First-principles data

[HSE06 with spin-orbit coupling] PbPoS3 in R3c: HSE06 spin splitting at the conduction band minimum = 83 meV, coefficient of the k-linear term in the conduction-band-edge spin splitting calculated with HSE06 = 1.08 eV Å, HSE06 Rashba fraction of the CBM spin texture = 100 %, uniaxial spin fraction at the CB edge (HSE06) = 50 %, overall single-axis fraction of the CBM spin texture (HSE06) = 50 %, valence-band-edge valley splitting calculated with HSE06 = 0.000 meV